Simulation summary

compound & symmetry & method & result \\
\hline
orthorhombic LaSbTe & Pnma & r²SCAN+rVV10 & unit cell volume 377.0 Å³; number of formula units Z 4 \\
triclinic GaSiS3 & P1 & r²SCANh & unit cell volume 228.6 Å³; number of formula units Z 2 \\
orthorhombic Sc2TiO5 & Cmcm & rigid-ion Morse (force field) & unit cell volume 407.1 Å³; number of atoms in the cell 32 \\
Ca2InO3F & P4/nmm & DFT (PBEsol) & unit cell volume (14 atoms) 201.9 Å³ \\
monoclinic Hf2ZrS3Se3 & Cm & rev-vdW-DF2 & unit cell volume 425.2 Å³; number of formula units Z 2; volume per atom 23.62 Å³ \\
tetragonal LaCuAl3 & I4mm & r2SCAN meta-GGA & unit cell volume 195.9 Å³; number of atoms in the cell 10; volume per atom 19.59 Å³ \\
zinc-blende AlSb & - & DFT-LDA & unit cell volume (8 atoms) 227.4 Å³ \\
tetragonal HfTaSi & P4/nmm & PET-OMat-S (machine-learned potential) & unit cell volume 107.6 Å³; number of atoms in the cell 6 \\
orthorhombic MgSnO2 & Imma & PBE+D3(BJ) & unit cell volume 262.4 Å³; number of atoms in the cell 16 \\
monoclinic LiGa3O5 & C2/m & r2SCAN meta-GGA & unit cell volume 352.1 Å³; number of formula units Z 4; volume per atom 9.780 Å³ \\
ZrMn2Cu3 & P4/mmm & MACE-MPA-0 (machine-learned potential) & unit cell volume 88.64 Å³; number of atoms in the cell 6; volume per atom 14.77 Å³ \\
monoclinic B8P2As2BiSb3 & Pm & PET-OMAD-S (machine-learned potential) & unit cell volume (16 atoms) 246.0 Å³; volume per atom 15.38 Å³ \\